Computed values

Crystal & Space group & Case & Functional & Remark & Result \\
\hline
Ni$_5$As & #65 & - & r2SCAN & - & average Bader volume per Ni atom 10.4 Å³; average Bader volume per As atom 13.8 Å³ \\
Li$_4$CuNCl$_2$ & #71 & - & PBEsol & - & V/N 15 Å³/atom \\
CaBiO$_3$ & #146 & - & r2SCAN & - & calculated minimum direct energy gap 2.42 eV; calculated band-gap energy (incl. SOC) 2.23 eV \\
TiCoPtCu & #47 & - & r2SCAN & - & elastic constant C$_{44}$ 123 GPa; elastic constant C$_{55}$ 112 GPa; elastic constant C$_{66}$ 137 GPa \\
MoRu2 & C2/m & (110) surface, 10.5 Å film & r2SCAN+SOC & doubtful: it includes the strain energy of another functional's geometry & E$_{surf}$ 3.1 J m⁻² \\
YInSe$_3$ & #160 & - & HSE06 & - & calculated energy band gap 1.5 eV \\
Sc$_7$AsS$_5$ & #63 & (0 0 1) slab, Sc-terminated, with S beneath & r2SCAN & - & work function Φ 3.1 eV \\
HgAlCl$_5$ & #2 & - & r2SCAN+rVV10 & - & calculated E$_g$^dir (with SOC) 2.53 eV \\
strontium zincate & #62 & - & r2SCAN & - & frequency of the strongest Raman-active phonon 408 1/cm; percent area of the most intense Raman band 22; Raman efficiency of the strongest peak 27 ×10⁻⁹ per cm per sr; total Raman scattering efficiency S 120 ×10⁻⁹ per cm per sr; Tr(ε$_∞$)/3 3.88 \\
TiMoRu2 & P4/mmm & - & AM05 & doubtful: the average over energy may be far from the value at the Fermi level itself, and can even change the other way & density of states within about 0.2 eV of the Fermi energy 0.767 states/eV per atom \\
monoclinic Nb$_6$C$_5$(11$\bar{1}$) grown on cubic SrS(100) & - & - & r2SCAN+rVV10 & - & minimum interfacial distance 2.64 Å; dipole-induced potential shift at the interface 1.81 eV \\
Mn$_4$NiPt$_5$ & #47 & - & r2SCAN & - & first-neighbor distance r(Mn–Pt) 2.67 Å; first-neighbor distance r(Ni–Pt) 2.67 Å \\